At the r2SCAN+U level, monoclinic VLa2CaO6 (P2_1/c) shows a magnetisation of 0.087 T.

At the r2SCAN+rVV10 level, tetragonal EuBa3Br4F4 (P4mm) shows a magnetisation of 0.28 T.

According to r2SCAN+U, monoclinic CrRbCs2O4 (C2) has a magnetisation of 0.063 T.

At the r2SCAN+rVV10 level, monoclinic CH8CuN2O5P2 (C2/c) shows a magnetisation of 0.066 T.